First-principles data

| Crystal | Functional | Remark | Result |
|---|---|---|---|
| D0a Cu3Al(100)/tetragonal MoSi2(110) interface | r2SCAN+rVV10 | - | separation work 3.45 J/m^2; shortest nearest-neighbour distance across the interface 2.51 Å; contact potential difference 0.74 eV |
| face-centered cubic Al(111)/monoclinic ZnSiO3(100) interface | r2SCAN+rVV10 | this method failed a lab check: work of separation | separation work 1.65 J/m^2 |
| cubic LaN(100)/tetragonal BaO2(001) interface | r2SCAN+rVV10 | - | separation work 1.19 J/m^2; shortest nearest-neighbour distance across the interface 2.44 Å; interface dipole Δ 0.180 eV |
| cubic YSb(100)/delafossite PtCoO2(11-20) interface | r2SCAN+rVV10 | - | separation work 2.07 J/m^2; shortest nearest-neighbour distance across the interface 2.20 Å; contact potential difference -0.798 eV |
| orthorhombic Nb3B4(101)/rhombohedral Ge4As2Te7(0001) interface | r2SCAN+rVV10 | this method failed a lab check: work of separation | separation work 2.27 J/m^2 |
| P63/mmc Dy(0001) on P6/mmm LaZn5(0001) | r2SCAN+rVV10 | - | separation work 2.87 J/m^2; shortest nearest-neighbour distance across the interface 2.84 Å; contact potential difference -1.36 eV |
| Pm-3m LuPd(110) on P-4m2 AlInAs2(112) [zincblende (110)] | r2SCAN+rVV10 | this method failed a lab check: work of separation | separation work 1.94 J/m^2 |
| sulvanite-type Cu3TaTe4(100)/cubic Ge(110) interface | r2SCAN+rVV10 | - | separation work 0.737 J/m^2; shortest nearest-neighbour distance across the interface 2.43 Å; interface dipole Δ -0.670 eV |